First-principles data

Compound	Space group	System	Theory	Remark	Maximum local spin moment [μ_B]
orthorhombic CuGeO$_{3}$	Pmma, orthorhombic	biaxially strained by -1% in the (001) plane	MGGAC	not the ground state	0.734
RuLaMgBaO$_{6}$	I$\bar{4}$, tetragonal	-	r2SCAN	not the ground state	1.742
OsNa$_{2}$Cl$_{6}$	R$\bar{3}$, rhombohedral	-	revTPSS	-	1.460
CoZnO$_{2}$	Pmmm, orthorhombic	-	AM05	-	2.350
ordered Cd$_{0.5}$Hg$_{0.5}$MnTe$_{2}$	P3m1, trigonal	in the CdHgZn$_{2}$Te$_{4}$ lattice	SCAN	-	4.444
IrFe$_{3}$Sc$_{2}$	R$\bar{3}$m, rhombohedral	++− spin pattern	HSE06	-	2.919
OsBaF$_{6}$	R$\bar{3}$m, rhombohedral	external pressure of 5 GPa	HSE06	doubtful: the result may have an error that comes from the set-up or the analysis	1.231
Cs2NaTiBr6	Fm-3m	(110) surface, 7.7 Å film	r2SCAN	-	0.902
Ga$_{2}$NiS$_{4}$	C2/m, monoclinic	biaxially strained by -3% in the (001) plane	HSE06+D3(BJ)	-	1.445
Rh$_{4}$VHf$_{3}$	I4/mmm, tetragonal	in the Nb$_{3}$VRh$_{4}$ lattice	HSE06	doubtful	2.422
Sr2Ru3O8	C2/m	(110) surface, 5.4 Å film	r2SCAN	-	1.230
CuPd$_{2}$Nb	P4/mmm, tetragonal	-	LDA	doubtful: a missing or small moment may come from starting with too little spin, or none	0.000
Li2TlMnBr6	P-1	(100) surface, 20.8 Å film	HSE06	-	4.065
Ca2Cu3	-	(10-10) film, about 11 Å thick, with Eu for the outermost Ca	PBEsol	-	6.907